Crystal	Symmetry	Case	Theory	Remark	Result
MgBeSi2P4	I-4	-	PBEsol	-	transverse speed of sound in a polycrystal 4.394 km/s; elastic Debye temperature 549.7 K
Au12In3Sn	Pmm2	-	r2SCAN	-	nearest neighbours (Au–Au) 2.90 Å; nearest neighbours (Au–In) 2.91 Å; nearest neighbours (Au–Sn) 2.95 Å
Sr2CaP2	Cmc21	hole carriers	r2SCAN with spin–orbit coupling	-	Seebeck coefficient at 900 K (doping 1e+18 per cm³) 685 μV/K; Seebeck coefficient at 900 K (doping 1e+19 per cm³) 487 μV/K; Seebeck coefficient at 900 K (doping 1e+20 per cm³) 292 μV/K; Seebeck coefficient at 900 K (doping 1e+21 per cm³) 120 μV/K
NiPdPtGa	F-43m	-	r2SCAN	-	absorption of a small sphere in water (400 to 700 nm) 17 μm²/μm³; absorption of a small sphere in water (700 to 1350 nm) 6.0 μm²/μm³
Hf4TiIn3	P4/mmm	-	r2SCAN	-	unscreened plasma energy of free electrons 3.93 eV; least unscreened plasma energy over polarisations 2.29 eV; lowest plasmon 14.35 eV; sunlight absorbed by an opaque piece 45 %; daylight through a 10 nm film 25 %; width of hyperbolic range 0.00 eV
Ta4V2Ga3C3	C2/c	-	r2SCAN	-	states at the Fermi level 0.48 per eV per atom
TlMgGaCl6	P312	cell parameters taken from TlMgInCl6	r2SCAN	-	lowest optical phonon at the zone centre (negative if imaginary) 33.88 cm⁻¹; mean electronic relative permittivity 2.954; long-wavelength refractive index (mean over directions) 1.719; birefringence (extraordinary less ordinary index) -0.009
Ti3SnO8	Immm	-	HSE06 with spin-orbit coupling where it matters	-	mean electron effective mass 0.94 m_e
magnesioferrite (MgFe2O4)	-	-	r2SCAN with the gap of HSE06, with independent particles	-	film's extinction coefficient k at 248 nm 0.12; film's refractive index n at 248 nm 2.40
PmTb2In3Te6	C2/m	-	r2SCAN+rVV10	-	nearest neighbours (Tb–Te) 3.09 Å; nearest neighbours (Pm–Te) 3.14 Å; nearest neighbours (In–Te) 3.35 Å
TiSeHBr	R3m	cell parameters taken from HfSeHBr	rev-vdW-DF2	-	shear modulus (Hill average) 17.51 GPa; Young's modulus (Hill average) 41.97 GPa; elastic constant C11 93.17 GPa; elastic constant C12 31.38 GPa; elastic constant C13 0.58 GPa
La6Sn3N2	I4/mmm	-	r2SCAN	-	field gradient Vzz (N) -0.56 ×10²¹ V/m²; field gradient's asymmetry (N) 0.00; quadrupole coupling size (N) 0.278 MHz; highest NQR line (N) 0.209 MHz
Nb2Co2AlSb	I-42d	-	r2SCAN	-	hole Frohlich coupling 0.233; hole polaron binding 9.4 meV; hole polaron mass 0.62 m_e; mean longitudinal polar phonon 40 meV
Zn2GeSiP4	I-4	substitutional Fe on the Zn site (Fe_Zn), 2c (0, 0.5, 0.25)	r2SCAN with HSE06 band edges	-	transition level above valence band (+1/0) 0.27 eV; transition level below conduction band (+1/0) 1.62 eV; transition level above valence band (0/-1) 1.19 eV; transition level below conduction band (0/-1) 0.70 eV
La3Co2Si2N3	I4/mmm	-	r2SCAN	-	electrons per atom (filled shells, Si 3p) 2.4; band centre from the Fermi level (filled shells, Si 3p) -3.71 eV; electrons per atom (filled shells, N 2p) 4.0; band centre from the Fermi level (filled shells, N 2p) -2.93 eV
rhombohedral NiS(11-20)/cubic ZrRu(110) interface	-	-	r2SCAN+rVV10	-	work of separation 3.00 J/m²; shortest distance across 2.26 Å; contact potential 1.14 eV
TiCuGe	Pnma	dilute Ru solute	r2SCAN	it replaces Cu	heat of solution at saturation 0.21 eV; change of volume 2.7 Å³ per solute atom
Sc3BiAs2	P-3m1	-	r2SCAN	-	bulk modulus 81 GPa
KScPuCl6	P-31c	-	r2SCAN+U	-	electrons per atom (filled shells, K 3p) 5.9; band centre from the valence band top (filled shells, K 3p) -15.39 eV; electrons per atom (filled shells, Sc 3d) 1.4; band centre from the valence band top (filled shells, Sc 3d) -5.48 eV; electrons per atom (filled shells, Pu 6d) 1.0; band centre from the valence band top (filled shells, Pu 6d) -5.82 eV
ZnNi2AsO6	P1	-	r2SCAN+U	-	electrons per atom (filled shells, Zn 3d) 9.9; band centre from the valence band top (filled shells, Zn 3d) -4.83 eV; electrons per atom (filled shells, Ni 3d) 8.1; band centre from the valence band top (filled shells, Ni 3d) -3.12 eV; electrons per atom (filled shells, As 4s) 0.7; band centre from the valence band top (filled shells, As 4s) -9.91 eV
beta-Ga2O3	C2/m	substitutional Zr on the Ga site (Zr_Ga), crystallographic site 4i, (x, y, z) = (0.34, 0, 0.19)	HSE06	further charges may be stable	transition level above valence band (+1/0) 4.18 eV; transition level below conduction band (+1/0) 0.03 eV
Pb(OH)I	Pnma	O vacancy	r2SCAN with HSE06 band edges	-	transition level above valence band (+2/0) 1.27 eV; transition level below conduction band (+2/0) 2.41 eV; transition level above valence band (0/-2) 3.36 eV; transition level below conduction band (0/-2) 0.33 eV
SnGeF6	Fm-3m	-	r2SCAN	has imaginary modes; without LO-TO splitting	highest zone-center phonon frequency 622 cm-1
Sc2GeSe4	Fd-3m	hole carriers	r2SCAN with spin–orbit coupling	The undoped crystal's own electrons and holes change the coefficient by 10 μV/K or more up to 10¹⁸ per cm³ at 600 K and up to 10¹⁹ at 900 K, and the second set's often at heavier doping and lower temperature too. Those values hang on the gap, and on giving electrons and holes the same relaxation time. r2SCAN usually makes a gap too narrow. HSE06 gives these bands a gap of 1.19 eV	highest power factor over relaxation time (300 K) 33 ×10¹⁰ W/(m K² s); highest power factor over relaxation time (600 K) 66 ×10¹⁰ W/(m K² s); highest power factor over relaxation time (900 K) 88 ×10¹⁰ W/(m K² s)
USe2Cl2	C2/m	-	r2SCAN+rVV10 shifted to the HSE06 gap	-	calculated onset above band gap 0.07 eV; onset of direct absorption at 10 per μm 2.46 eV; direct absorption at 589 nm 1.9 per μm; efficiency of an ideal solar cell 0.5 μm thick by direct absorption 19.5 %
Sc2TcNi	P4/mmm	(103) slab	r2SCAN	-	surface energy 1.8 J/m2
Ba3HfNb4O15	P4bm	-	r2SCAN	-	electrons per atom (filled shells, O 2p) 5.0; band centre from the valence band top (filled shells, O 2p) -2.34 eV
Pm-3m PdCu3(111) on P63/m AcBr3(10-10)	-	-	r2SCAN+rVV10	-	shortest distance across 2.43 Å; interface dipole 0.34 eV
K2NiF4-type Rb2CdCl4	-	Cd antisite on the Rb site (Cd_Rb)	r2SCAN+rVV10 with HSE06 band edges	-	transition level above valence band (+1/-1) 3.45 eV; transition level below conduction band (+1/-1) 1.13 eV
Ca2DyUO6	R3	-	r2SCAN+U shifted to the HSE06 gap	4f levels left out	onset of direct absorption at 1 per μm 4.28 eV; calculated onset above band gap 0.23 eV; onset of direct absorption at 10 per μm 5.70 eV; direct absorption at 589 nm 0.00 per μm; efficiency of an ideal solar cell 0.5 μm thick by direct absorption 0.0 %
Sr3As4	Fdd2	at T = 300 K	r2SCAN+rVV10	-	lattice thermal conductivity (a) 2.0 W/(m K); lattice thermal conductivity (b) 1.7 W/(m K); lattice thermal conductivity (c) 1.9 W/(m K)
Li4Tm3ScSe8	R-3m	-	r2SCAN shifted to the HSE06 gap	-	refractive index at long wavelengths 2.50; electronic permittivity 6.24; refractive index at 589 nm 2.68; birefringence at long wavelengths 0.125; birefringence at 589 nm 0.183; onset of direct absorption at 1 per μm 2.89 eV